Within r2SCAN+rVV10, Y2MgTe4 in Fd-3m is found to have a theoretical E_gap of 1.00 eV. Within r²SCAN, tetragonal ordered Hf0.25Zr0.75Fe in #123 is found to have a Fermi-level density of states of 0.41 per eV per atom. orthorhombic GaNTi3 in #63 was studied in r²SCAN, where its shear modulus equals 114 GPa, its Young's modulus E equals 278 GPa, its Poisson coefficient equals 0.22, its density equals 5.58 g/cm^3, its hydrostatic bulk modulus equals 166 GPa and its elastic anisotropy (universal index) equals 0.23. hexagonal Cu3Pm in #194 was studied in r²SCAN, where its bulk modulus equals 86 GPa. Within r2SCAN+rVV10, triclinic C15H15NO5 in #2 is found to have a N 2p orbital occupancy per atom of 3.3 and a normalized first moment of the occupied N 2p projected density of states about the VBM of -5.51 eV. Within r2SCAN+rVV10, SrThS3 in Pnma is found to have a Th 6d orbital occupancy per atom of 2.3, a Th 5f orbital occupancy per atom of 0.6, a normalized first moment of the occupied Th 5f projected density of states about the VBM of -1.41 eV, a S 3p orbital occupancy per atom of 4.8 and a normalized first moment of the occupied S 3p projected density of states about the VBM of -1.74 eV. Within HSE, LaPd7O12 in Im-3 is found to have a maximum magnitude of the atomic-sphere moment μ(Pd) of 0.21 Bohr magnetons. monoclinic AuCuS2Se2 in #11 was studied in r²SCAN, where its principal EFG component Vzz at the Cu site equals -1.08 ×10²¹ V/m², its asymmetry parameter η of the Cu EFG tensor equals 0.40, its absolute value of eQV_zz/h at the copper nucleus equals 5.74 MHz, its highest-frequency Cu NQR line equals 2.94 MHz, its principal EFG component Vzz at the S site equals 18.1 ×10²¹ V/m² and its asymmetry parameter η of the S EFG tensor equals 0.83. Within SCAN, chalcopyrite CuGaSe2 in I-42d is found to have a G_iso of 32.3 GPa, an orientation-averaged Young's modulus of 83.8 GPa, an isotropic transverse contraction ratio of 0.298, a C11 of 95.6 GPa, a C12 of 55.5 GPa and a C13 of 56.0 GPa. cubic IrNiY2 in #225 was studied in r²SCAN, where its unscreened intraband plasma energy equals 5.41 eV, its lowest bulk plasmon energy equals 10.78 eV, its localised surface plasmon Q factor (−ε1/ε2) for 633 nm light equals 0.30, its solar absorptance of an opaque sample equals 42 %, its light transmittance τv of a 10 nm layer equals 43 % and its interband ε2 averaged over 800–2500 nm equals 29. Within r2SCAN + spin-orbit coupling, free holes in calcite (CCaO3) is found to have a largest ratio of power factor to scattering time at 300 K of 24 ×10¹⁰ W/(m K² s), a largest ratio of power factor to scattering time at 600 K of 33 ×10¹⁰ W/(m K² s) and a largest ratio of power factor to scattering time at 900 K of 32 ×10¹⁰ W/(m K² s). δ-Al3Pd2 was studied in r²SCAN, where its bulk modulus equals 141 GPa. triclinic F2FeO8P2V in #2 was studied in r2SCAN+U shifted to the HSE06 gap, where its theoretical absorption edge offset above Eg equals 0.06 eV, its absorption threshold for vertical transitions at α = 10 μm⁻¹ equals 2.71 eV, its α at 589 nm (direct transitions only) equals 0.00 per μm and its maximum theoretical PV efficiency for a 0.5-micrometer-thick absorber (direct absorption only) equals 10.5 %. Within MACE-MPA-0 (machine-learned potential), tetragonal Fe5Pt2Rh in #139 (remark: without LO-TO splitting) is found to have a highest-frequency Γ mode without LO–TO splitting of 236 1/cm. Within HSE, Ga on Zn's site next to W on In's site in InGaZnO4 in P2/m (an ordered alloy) is found to have a pair binding energy (energy released on pairing) for EF at the CBM of -0.35 eV and a pair binding energy (energy released on pairing) for neutral pair from neutral constituents of -0.35 eV. Within r2SCAN+rVV10, triclinic H2Rb3Sb in #2 is found to have an average net Bader charge per Rb atom of 0.74 e, an average net Bader charge per Sb atom of -1.02 e and an average net Bader charge per H atom of -0.60 e.